First-principles data

[GGA-PBEsol] tetragonal Zn4As2IBr (space group #82): lowest q = 0 optical phonon frequency ν_opt (minus sign if imaginary) = 38.15 1/cm
[HSE06 hybrid DFT] orthorhombic Rh2Zr3Cd (space group #69): lowest q = 0 optical phonon frequency ν_opt (minus sign if imaginary) = -84.91 1/cm